First-principles data

PBEsol gives WTaRuNi in #47 a mean atomic volume of 14.2 Å³/atom.
r2SCAN gives CsLa<sub>8</sub>Zn<sub>4</sub>Si<sub>3</sub>AsO<sub>9</sub> in #11 an enthalpy of formation of -2.36 eV/atom.
TPSS predicts that NaLiS<sub>2</sub> in #187 has a mean atomic volume of 20.0 Å³/atom.
HSE06 gives K<sub>3</sub>TlPu<sub>2</sub>Se<sub>6</sub> in #12 a calculated bandgap energy of 0.57 eV.
r2SCAN gives Ca<sub>17</sub>CuMo<sub>5</sub>ReO<sub>36</sub> in #1 a calculated bandgap energy of 1.04 eV.
r2SCAN predicts that Y<sub>6</sub>AgIn<sub>3</sub> in #11 has a V<sub>zz</sub>(Ag) of -4.92 ×10²¹ V/m² and an EFG asymmetry parameter η at the Ag site of 0.67.
r2SCAN predicts that a neutral Nb vacancy in Ba3Nb16O23 in Cmmm (site 4h at 0.33 0 0.5, Nb-rich) has an energy of formation of 2.12 eV.
BEEF-vdW predicts that a free-standing 2D crystal of TaMn<sub>2</sub>S<sub>6</sub> has a work function Φ of 5.73 eV.